Calculated properties

r²SCAN gives Zn3SnS2F6 (P-3m1, #164) a volume of the unit cell (Z = 1) of 181.2 Å³ and a volume per atom of 15.10 Å³.
GGA-PBEsol predicts that YHg (Pm-3m) has a volume of the unit cell of 49.29 Å³ and a number of formula units Z of 1.
r²SCAN gives TaNb4Bi (Pmmn, #59) a volume of the unit cell of 256.6 Å³ and a number of formula units Z of 2.
r²SCAN gives RbBiO3 (Pm-3m) a volume of the unit cell of 77.70 Å³, a number of atoms in the cell of 5 and a volume per atom of 15.54 Å³.
r²SCAN+rVV10 gives chromium sulfide bromide (Pmmn, #59) a volume of the unit cell of 133.2 Å³ and a number of atoms in the cell of 6.
GGA-PBEsol predicts that Ba3Al3CdAu4 (Cm, #8) has a volume of the unit cell (22 atoms) of 533.4 Å³.
MACE-MPA-0+D3(BJ) (machine-learned potential) predicts that Lu2InBiO6 (R3, #146) has a volume of the unit cell (hexagonal axes) of 421.9 Å³ and a number of atoms in the cell of 30.
MACE-MPA-0 (machine-learned potential) gives SnSi2 (Imma, #74) a volume of the unit cell of 296.3 Å³ and a number of formula units Z of 4.
PBE+U gives Sr4Mg3FeF16 (Cm) a volume of the unit cell (Z = 2) of 679.2 Å³ and a volume per atom of 14.15 Å³.
HSE gives Mg2Cd3STe4 (Imm2, #44) a volume of the unit cell of 645.2 Å³ and a number of formula units Z of 2.
r²SCAN+U+rVV10 gives CuCo2Br6 (C2/c, #15) a volume of the unit cell of 1000 Å³, a number of atoms in the cell of 36 and a volume per atom of 27.78 Å³.
r²SCAN predicts that TaMoNi14 (P4/mmm, #123) has a volume of the unit cell (16 atoms) of 178.4 Å³.
r²SCAN+rVV10 gives KCuInCl5 (C2/c, #15) a volume of the unit cell (32 atoms) of 821.1 Å³.
r²SCAN+SOC gives Nb2Rh (I4/mcm, #140) a volume of the unit cell (Z = 4) of 205.1 Å³.
r²SCAN gives La3Mg7Ga4 (C2/m) a volume of the unit cell (Z = 2) of 667.2 Å³.
r²SCAN gives BaSm2NiO5 (Immm, #71) a volume of the unit cell of 258.1 Å³ and a number of atoms in the cell of 18.
GGA-PBEsol predicts that Ni5Al (P4/mmm, #123) has a volume of the unit cell (Z = 1) of 65.00 Å³.
r²SCAN predicts that HfTiGe4 (Amm2, #38) has a volume of the unit cell of 203.5 Å³ and a number of formula units Z of 2.
LAK gives Sn2Ge5Si (P3m1) a volume of the unit cell (8 atoms) of 215.2 Å³ and a volume per atom of 26.90 Å³.
HSE gives Cd2TaAlB8 (P6/mmm, #191) a volume of the unit cell of 120.5 Å³, a number of atoms in the cell of 12 and a volume per atom of 10.04 Å³.
r²SCAN predicts that Heusler Co2TiSn has a volume of the unit cell (16 atoms) of 222.1 Å³.
GGA-PBE predicts that Eu2SiS4 (P21) has a volume of the unit cell (Z = 2) of 337.8 Å³ and a volume per atom of 24.13 Å³.
LDA gives GePb3 (P2/m) a volume of the unit cell (Z = 2) of 215.5 Å³ and a volume per atom of 26.94 Å³.
r²SCAN+D4 predicts that Bi2WO6 (Aea2) has a volume of the unit cell of 494.6 Å³, a number of atoms in the cell of 36 and a volume per atom of 13.74 Å³.